Computed values

- InRh2Ta2Sb (No. 122), n-type carriers: r2SCAN + spin-orbit coupling (remark: The undoped crystal's own electrons and holes change the coefficient by 10 μV/K or more up to 10¹⁸ per cm³ at 900 K, and the second set's often at heavier doping and lower temperature too. Those values hang on the gap, and on giving electrons and holes the same relaxation time. HSE06 gives these bands a gap of 1.21 eV) thermoelectric power at 600 K and a carrier density of 1e+18 cm⁻³ -568 μV K⁻¹, thermoelectric power at 600 K and a carrier density of 1e+19 cm⁻³ -372 μV K⁻¹, thermoelectric power at 600 K and a carrier density of 1e+20 cm⁻³ -190 μV K⁻¹, thermoelectric power at 600 K and a carrier density of 1e+21 cm⁻³ -62 μV K⁻¹
- BiSiF7 (No. 4), n-type carriers: HSE06 + spin-orbit coupling (remark: The electrons are so heavy that they may hop rather than move in bands, which the calculation assumes) thermoelectric power at 600 K and a carrier density of 1e+18 cm⁻³ -776 μV K⁻¹, thermoelectric power at 600 K and a carrier density of 1e+19 cm⁻³ -578 μV K⁻¹, thermoelectric power at 600 K and a carrier density of 1e+20 cm⁻³ -379 μV K⁻¹, thermoelectric power at 600 K and a carrier density of 1e+21 cm⁻³ -182 μV K⁻¹